{"compound": "Cu3PS4", "space_group": "Pmn21", "system": "interstitial Li, in the growth that favours it most", "method": "r²SCAN with HSE06 band edges", "remark": "further charges may be stable", "midgap formation energy [eV]": 1.38}
{"compound": "CuScHfS4", "space_group": "Imma, orthorhombic", "system": "substitutional N on the S site (NS), site 8h at 0 0.01 0.25, in the growth that favours it most", "method": "r²SCAN with HSE06 band edges", "midgap formation energy [eV]": 1.37}
{"compound": "octachloronaphthalene (C10Cl8)", "space_group": "P21/c, monoclinic", "system": "vacancy on the C sublattice (VC), site 4e at 0.34 0.06 0.3, in equilibrium with the phases into which the crystal would decompose", "method": "r²SCAN+rVV10 with HSE06 band edges", "midgap formation energy [eV]": 1.44}
{"compound": "Ge4Se3S", "space_group": "P-1", "system": "S vacancy, in the growth that favours it most", "method": "r²SCAN+rVV10 with HSE06 band edges", "midgap formation energy [eV]": 1.81}